## SrAuIn2 (P21/m)
r2SCAN results
resistivity times mean free path along worst axis: 41.6 ×10⁻¹⁶ Ω m²

## SrSc2Pt9 (R-3m, rhombohedral)
r2SCAN results
resistivity times mean free path along worst axis: 23.3 ×10⁻¹⁶ Ω m²